| Crystal | Space group | Theory | Result |
|---|---|---|---|
| monoclinic TlCaVBr6 | C2/c, #15 | r2SCAN+U+rVV10 | conventional cell volume 1184 Å³; number of atoms in the cell 36; volume per atom 32.89 Å³ |
| Ga4Al3PAs6 | R3m | GGA-PBEsol | conventional cell volume (hexagonal axes) 940.0 Å³; number of atoms in the cell 42 |
| Cs2ZnCl2F2 | Pnma | r2SCAN+rVV10 | conventional cell volume (28 atoms) 754.3 Å³ |
| Mn3Ge | Cmcm | r2SCAN meta-GGA | conventional cell volume 239.8 Å³; number of formula units Z 4; volume per atom 14.99 Å³ |
| monoclinic ordered PtNiSi0.5Ge1.5 | Pm, #6 | GGA-PBEsol | conventional cell volume 114.4 Å³; number of atoms in the cell 8 |
| trigonal ordered In0.75Al0.25As0.5Sb0.5 | P3m1, #156 | r2SCAN meta-GGA | conventional cell volume (8 atoms) 242.3 Å³ |
| orthorhombic CsYHgS3 | Cmcm, #63 | r2SCAN meta-GGA | conventional cell volume (Z = 4) 695.7 Å³ |
| trigonal Ca2MnI6 | P-31m, #162 | DFT-LDA | conventional cell volume (Z = 1) 316.2 Å³; volume per atom 35.14 Å³ |
| NiAs-type ScTe | - | SCAN | conventional cell volume 102.6 Å³; number of formula units Z 2 |
| trigonal Nb2Ir3Ru3 | P-3m1, #164 | GGA-PBEsol | conventional cell volume (16 atoms) 231.3 Å³ |
| monoclinic Ti8Mo2Os | C2/m, #12 | r2SCAN meta-GGA | conventional cell volume (Z = 2) 355.7 Å³; volume per atom 16.17 Å³ |
| trigonal ordered Zn0.75Cd0.25Cl1.5Br0.5 | P3m1, #156 | PBE+D3(BJ) | conventional cell volume 278.2 Å³; number of atoms in the cell 12 |